[DFT-r2SCAN] Zr2Si2TeS (P4mm): resistivity times mean free path along worst axis = 883 ×10⁻¹⁶ Ω m²
[DFT-r2SCAN] Ag3Na2KP2 (R-3m, no. 166): mean electron effective mass = 0.31 m_e